DFT (PBEsol) run on rhombohedral KScBi₂O₆ (R3, No. 146), R3 ordering, 25% unlike pairs finished: energy per atom referenced to the R3-ordered phase with 100% unlike pairs = -25.55 meV/atom